First-principles data

Q: What does r2SCAN with HSE06's shift give for amorphous Zn₃₀.₄Si₁₃O₅₆.₅ (remark: a learned potential made the glass)?
A: The refractive index (633 nm) is 1.781.

Q: What does r2SCAN+rVV10 give for face-centered cubic Pt(100) on tetragonal LaOBr(001)?
A: The smallest cross-interface atomic separation is 2.60 Å and the interfacial dipole energy is 1.20 eV.